Computed values

formula & space group & system & method & remark & result \\
\hline
thortveitite-type In₂Si₂O₇ & - & selenium on the indium site (SeIn), 1 in 6 & hybrid DFT (HSE06) & doubtful: it includes the strain energy of another functional's geometry & substitution energy E_sub 5.8 eV \\
Na2CuTaS4 & I-42m & - & PET-OMat-S (machine-learned potential) & - & lowest zone-centre optic mode frequency (negative when imaginary) 70.60 1/cm \\
MoTi & Fd-3m & - & EAM (force field) & - & bulk elastic modulus 158 GPa \\
Al₄Hf₂Y & I4/mmm & - & SOGGA & - & density of states within about 0.2 eV of the Fermi energy 0.798 states/eV per atom \\
(01-12)-oriented LaLi₆As₃ surface & R3m & - & DFT (r2SCAN) & - & surface formation energy 0.6 J/m^2 \\
Cd₆S₂Se₃Te & Pm & -1.6% uniaxial strain along [001] & HSE06@PBE & - & calculated bandgap 1.1 eV \\
ordered GeSe₀.₂₅Te₀.₇₅ & Cm & -2.4% biaxial strain in the (001) plane & DFT (PBEsol) & - & calculated minimum vertical band gap 0.456 eV \\
BiSrO₃ & P2₁/c & Bi–Sr antisite pair, charge: 0 & DFT (r2SCAN) & - & ΔE for site exchange of a nearby atom pair 0.57 eV \\
Pb₂Ni₃Se₂ shandite & - & - & DFT (r2SCAN) & - & real part of the dielectric function at 633 nm 6.7; imaginary permittivity ε″ at 633 nm 19 \\
(001)-oriented ordered CuGa₀.₅Al₀.₅Se₂ surface & I-4 & top layer half a layer of CuGa, then 2 Se, from the bulk band edges & DFT (r2SCAN) & - & VBM depth below vacuum 5.2 eV \\
Cs₆HCl₃F₂ & C2/m & - & r²SCAN+rVV10 & - & splitting of the top two valence bands 1.95 eV \\
AlZnAsS & R3m & at 600 K & DFT (r2SCAN) & - & a-axis κph within one 100 nm crystallite 4.5 W/mK; κL ∥ b (within one 100 nm grain) 4.5 W/mK; intragrain lattice thermal conductivity along c for a grain size of 100 nm 4.0 W/mK \\
Nb₄AuTe₈ & R-3m & - & r²SCAN+rVV10 & - & formation enthalpy -0.4 eV/atom \\
ordered GaSe₀.₇₅S₀.₂₅ & P6₃mc & sulfur monovacancy (VS) & r²SCAN+rVV10 with HSE06 band edges & - & photoluminescence linewidth at 300 K for recombination of a valence-band hole with the defect in charge state -1 0.37 eV \\
tetragonal TiAl(101)/hexagonal InGaO₃(0001) stack & - & - & r²SCAN+rVV10 & - & d_min (film–substrate) 1.80 angstrom; dipole-induced potential shift at the interface -0.14 eV \\
TmRbO₂ & R-3m & carbon on the oxygen site (CO), in the growth that favours it most & r²SCAN with HSE06 band edges & further charges may be stable & formation energy in the +4 charge state with the Fermi level at the valence band maximum -3.60 eV; formation energy in the +1 charge state with the Fermi level at the valence band maximum 2.93 eV; formation energy in the 0 charge state with the Fermi level at the valence band maximum 5.01 eV; formation energy in the -1 charge state with the Fermi level at the valence band maximum 8.51 eV; formation energy in the -2 charge state with the Fermi level at the valence band maximum 12.74 eV \\
Ir₂GaBiS₆ & P2₁/m & - & DFT (r2SCAN) & - & elastic modulus c11 85.6 GPa; elastic modulus c12 37.1 GPa; elastic modulus c13 27.1 GPa; elastic modulus c22 193 GPa; elastic modulus c23 45.1 GPa; elastic modulus c33 115 GPa \\
W9Si & Cmmm & - & DFT (r2SCAN) & - & total magnetic moment per atom 0.0 μB/atom \\
BiMg₂N & R-3m & - & r²SCAN+rVV10 & - & bulk elastic modulus 78 GPa \\
Fe₂Eu₂Ge₂C & C2/m & 151Eu Mössbauer resonance & DFT (r2SCAN) & - & chemical isomer shift of europium with respect to EuF₃ -7.1 mm/s \\
LiBaBS3 & P21/c & holes & HSE06 + SOC & - & thermoelectric power (TEP) at 300 K with doping of 1e+18 per cubic centimetre 547 uV/K; thermoelectric power (TEP) at 300 K with doping of 1e+19 per cubic centimetre 350 uV/K; thermoelectric power (TEP) at 300 K with doping of 1e+20 per cubic centimetre 165 uV/K; thermoelectric power (TEP) at 300 K with doping of 1e+21 per cubic centimetre 45 uV/K \\
Nb₃TeS & P2₁/m & - & DFT (r2SCAN) & - & shortest Nb–S bond length 2.48 angstrom; shortest Nb–Te bond length 2.82 angstrom \\
InBiO₃ & P-3 & - & vdW-DF3-opt2 & - & crystallographic density Dx 8.67 g cm⁻³ \\
VZrCuS₄ & Imma & - & DFT (r2SCAN) & - & volume magnetization μ0M 0.18 T; Fermi-level spin polarization 100 % \\
Au2Al & Cmc21 & - & DFT (r2SCAN) & - & N_5d(EF) of Au in states/(eV·Au atom) 0.054; N_3p(EF) of Al in states/(eV·Al atom) 0.20 \\
RbBaUSe4 & I4mm & - & hybrid DFT (HSE06) & - & calculated smallest direct band-gap energy Eg,dir 1.63 eV \\
B₂NP & I-42d & -2.4% biaxial strain in the (001) plane & SOGGA11 & - & E_strain 17.71 meV atom⁻¹; avg. in-plane stress (+ = tension) -14.36 GPa \\
C₁₆H₁₅NO₃S & P-1 & - & r²SCAN+rVV10 & - & volume 9 A^3/atom \\
CrMn₃O₆ & R-3 & - & r²SCAN+U & - & total magnetic moment per atom 1.5 μB/atom \\
Li4TbY3S8 & R-3m & - & DFT (r2SCAN) & - & density-of-states mass of conduction electrons 1.2 m0; Nc at 300 K 3.4e+19 per cm³; splitting between the lowest and second-lowest conduction bands 0.00 eV; hole mass 0.97 m0; m*_DOS,h 2.7 m0; effective density of states in the valence band at 300 K 1.1e+20 per cm³ \\
TaCl₄F & I-4 & - & r²SCAN+rVV10 & - & E_coh (SOC) 4.34 eV/atom \\
Si & - & antimony–chlorine complex (Sb_{Si}–Clᵢ) & hybrid DFT (HSE06) & Sb_Si–Cl_i(+2) is lower with its parts further apart & metastable trap level Et − Ev (2+/+) 0.70 eV; metastable trap depth Ec − Et (2+/+) 0.44 eV \\